First-principles data

Compound & Symmetry & Case & Functional & Result & experiment \\
\hline
rutile GeO$_2$ & P4$_2$/mnm, no. 136 & - & r2SCAN, harmonic & ω$_{upper}$/ω$_{lower}$ of the lowest phonon gap (r2SCAN, 1 if none) 1.04; vibrational zero-point energy at the r²SCAN level 84.6 meV atom⁻¹; vibrational entropy S$_{vib}$ at 298 K (r2SCAN) 40.2 J/(mol K); C$_v$ (r2SCAN, harmonic, T = 298 K) 50.4 J/(mol K) & standard entropy = 9.5 cal/(mol K) (tetragonal, 298 K), heat capacity = 50.166 J/(mol K) (tetragonal, 298 K) \\
ternary skutterudite Ge$_3$Ir$_2$Se$_3$ & R$\bar{3}$, no. 148 & element: Ge & r2SCAN+rVV10, harmonic & ω$_{upper}$/ω$_{lower}$ of the lowest phonon gap (r2SCAN, 1 if none) 1.05; vibrational zero-point energy at the r²SCAN level 34.4 meV atom⁻¹; vibrational entropy S$_{vib}$ at 298 K (r2SCAN) 244.8 J/(mol K); Ge phonon band center from r2SCAN 199 cm⁻¹; ⟨F⟩_Ge (r²SCAN) 195 N/m; one-dimensional root-mean-square displacement of germanium at 0 K from r2SCAN 0.0377 Å & - \\
rubidium sodium copper oxide (RbNaCu$_2$O$_4$) & Pmmn, no. 59 & - & r2SCAN+rVV10, harmonic & ω$_{upper}$/ω$_{lower}$ of the lowest phonon gap (r2SCAN, 1 if none) 1.27; vibrational zero-point energy at the r²SCAN level 60.2 meV atom⁻¹; vibrational entropy S$_{vib}$ at 298 K (r2SCAN) 192.8 J/(mol K) & - \\
L12 HfAl$_3$ & - & - & r2SCAN, harmonic & ω$_{upper}$/ω$_{lower}$ of the lowest phonon gap (r2SCAN, 1 if none) 1.18; vibrational zero-point energy at the r²SCAN level 42.4 meV atom⁻¹; vibrational entropy S$_{vib}$ at 298 K (r2SCAN) 104.4 J/(mol K) & - \\
Mg$_2$Ti$_3$B$_2$O$_4$ & P$\bar{6}$m2, no. 187 & - & r2SCAN, harmonic & ω$_{upper}$/ω$_{lower}$ of the lowest phonon gap (r2SCAN, 1 if none) 1; vibrational zero-point energy at the r²SCAN level 82.3 meV atom⁻¹; vibrational entropy S$_{vib}$ at 298 K (r2SCAN) 139 J/(mol K) & - \\
Cs2TlIrBr6 & Fm-3m & element: Cs & r2SCAN, harmonic & ω$_{upper}$/ω$_{lower}$ of the lowest phonon gap (r2SCAN, 1 if none) 1.09; vibrational zero-point energy at the r²SCAN level 16.1 meV atom⁻¹; vibrational entropy S$_{vib}$ at 298 K (r2SCAN) 540 J/(mol K); Cs phonon band center from r2SCAN 38 cm⁻¹; ⟨F⟩_Cs (r²SCAN) 12 N/m; one-dimensional root-mean-square displacement of cesium at 0 K from r2SCAN 0.0596 Å & - \\
Li2CaF4 & I4/mmm & - & r2SCAN, harmonic & ω$_{upper}$/ω$_{lower}$ of the lowest phonon gap (r2SCAN, 1 if none) 1; vibrational zero-point energy at the r²SCAN level 56.4 meV atom⁻¹; vibrational entropy S$_{vib}$ at 298 K (r2SCAN) 139.3 J/(mol K) & - \\
potassium lithium copper fluoride (K$_2$LiCuF$_6$) & Fm$\bar{3}$m, no. 225 & - & harmonic phonons (r2SCAN, with PBEsol's Born charges) & ω$_{upper}$/ω$_{lower}$ of the lowest phonon gap (r2SCAN, 1 if none) 1.07; vibrational zero-point energy at the r²SCAN level 46.8 meV atom⁻¹; vibrational entropy S$_{vib}$ at 298 K (r2SCAN) 251 J/(mol K); C$_v$ (r2SCAN, harmonic, T = 298 K) 217 J/(mol K) & - \\